Computed values

Within SevenNet-l3i5 (machine-learned potential), Co4 Cu1 Ti5 (space group P4/mmm) is found to have a volume of the conventional unit cell of 133.5 Å³ and a number of atoms in the cell of 10.